Within r2SCAN with HSE06 band edges, Ru at the Al position (RuAl) in 2H-AlN is found to have a zero-phonon line energy E_ZPL for capture of a hole by the defect with charge 0 of 2.96 eV, a Franck–Condon shift for hole capture at charge 0 of 0.72 eV, a mean phonon energy ħω for hole capture at q = 0 of 79 meV, a HR factor S, lower limit (h⁺ capture, charge state 0) of 9.1, a ΔEb (classical, nonradiative hole capture, q = 0) of 1.74 eV and a PL band maximum ħω_max for radiative capture of a VBM hole in charge state 0 of 2.24 eV. CePuBr4 (space group P2/m) was studied in r2SCAN+rVV10, where its Pu–Br nearest-neighbor distance equals 2.97 angstrom and its Ce–Br nearest-neighbor distance equals 2.99 angstrom. cubic antiperovskite Ba3SnN was studied in vdW-DF-cx, where its electronic DOS in a window of about ±0.2 eV centered on the Fermi energy equals 1.417 states/eV per atom. Within r2SCAN+U+rVV10, LiCoCl3 (space group P21/m) is found to have an E_hull of 62 meV/atom and a density ρ of 2.56 g/cm^3. Within PET-OMat-S (machine-learned potential), Zr3C4 (space group Immm) is found to have a ΔHf of -0.16 eV atom⁻¹. Within DFT (PBEsol), Ti3ZnB4 (space group Pmmm) is found to have an electronic DOS in a window of about ±0.2 eV centered on the Fermi energy of 0.188 states/eV per atom, a G_VRH of 185.2 GPa, an E_Hill of 427.2 GPa, a Poisson's ratio (Voigt–Reuss–Hill average) of 0.153, an aggregate compressional wave velocity VP of 9.265 km/s and a transverse acoustic velocity vT in polycrystalline form of 5.929 km/s. Within HSE06 hybrid DFT, Ag2GaBO4 (space group Pc) is found to have a calculated minimum direct band gap of 2.38 eV. Within HSE06+SOC, holes in Cd4Te3S (space group Pmm2) is found to have a thermopower S with 1e+18 carriers/cm³ at 300 K of 416 μV K⁻¹, a thermopower S with 1e+19 carriers/cm³ at 300 K of 236 μV K⁻¹, a thermopower S with 1e+20 carriers/cm³ at 300 K of 106 μV K⁻¹ and a thermopower S with 1e+21 carriers/cm³ at 300 K of 24 μV K⁻¹. Within r2SCAN+rVV10, YAlAs2 (space group Amm2) is found to have a density ρ of 4.64 g/cm^3, a ΔE vs. competing phases of 47 meV/atom, a cohesive energy of the solid of 4.73 eV atom⁻¹ and a DOS at the Fermi level of 0.07 per eV per atom. A neutral C-site vacancy (VC) (site 1 of 3) in Zr7C3N4 (space group Cm) (42 atoms/cell) was studied in HSE06 hybrid DFT, where its electronic DOS in a window of about ±0.4 eV centered on the Fermi energy equals 0.223 states/eV per atom. Within HSE06 hybrid DFT, Eu2VMoO8 (space group I-4) is found to have a calculated band-gap energy of 0.00 eV. RhNiCu (space group P4mm) was studied in DFT (PBEsol), where its lowest zone-centre optic mode frequency (negative when imaginary) equals 88.84 cm⁻¹.